Computed values

Compound  Method  Volume [Å³ per atom]
chalcopyrite magnesium silicon nitride  r2SCAN  10.6